DFT results

At the r²SCAN+rVV10 level, Ba2MgCl6 in P212121 shows a unit cell volume of 1043 Å³ and a number of atoms in the cell of 36.

According to r²SCAN+rVV10, CrB-type ThPt has a unit cell volume of 194.9 Å³ and a number of formula units Z of 4.

At the r²SCAN level, hexagonal Cu₃Ge in No. 185 shows a unit cell volume of 309.1 Å³ and a number of atoms in the cell of 24.

At the r²SCAN level, SrCa2YNi8 in R3m shows a unit cell volume (hexagonal axes, Z = 3) of 555.1 Å³.

According to SevenNet-0 (machine-learned potential), tetragonal Sr₂Sb₂Te in No. 139 has a unit cell volume of 347.4 Å³ and a number of atoms in the cell of 10.

At the r²SCAN level, CaNi2Ga3 in P6/mmm shows a unit cell volume (Z = 1) of 94.62 Å³ and a volume per atom of 15.77 Å³.

According to MACE-MPA-0 (machine-learned potential), trigonal Cu₂ScGaO₄ in No. 164 has a unit cell volume of 99.35 Å³, a number of formula units Z of 1 and a volume per atom of 12.42 Å³.

According to SevenNet-l3i5 (machine-learned potential), YRu3Si2 in P6/mmm has a unit cell volume of 97.61 Å³, a number of atoms in the cell of 6 and a volume per atom of 16.27 Å³.

According to MACE-MPA-0 (machine-learned potential), monoclinic Cu₂ZrSTe₂ in No. 12 has a unit cell volume (24 atoms) of 570.1 Å³.

According to r²SCAN+rVV10, monoclinic HgGaS₂Cl in No. 4 has a unit cell volume (Z = 2) of 237.8 Å³.

According to vdW-DF2, rhombohedral NaNbO₃ in No. 161 has a unit cell volume (hexagonal axes) of 384.8 Å³ and a number of atoms in the cell of 30.

According to r²SCAN, TaCuSi in Pnma has a unit cell volume of 165.1 Å³ and a number of formula units Z of 4.